Simulation summary

Mg4Pd2GaAl (space group P-6m2), Au substituting for Pd (next to 3 Al and 8 Mg), 1 in 8; AM05 (remark: doubtful: it includes the strain energy of another functional's geometry); energy of substitution: 0.31 eV
Cs3Pd2Br7 (space group I4/mmm); r²SCAN+rVV10; volume per atom: 32.2 Å^3/atom
ZnTe (space group F-43m, no. 216); HSE06 with spin-orbit coupling where it matters, over all directions; me*: 0.12 m₀; vs measured: electron mass 0.122 m_e (cubic)
Si3C2 (space group I-4m2, no. 119); SevenNet-0 (machine-learned potential) (remark: doubtful: it relaxed to a cell whose proportions differ from the given one's by over 8%); heat of formation: 0.47 eV per atom